MoRh in No. 51 by r2SCAN => unit cell volume 173.8 Å³, number of atoms in the cell 12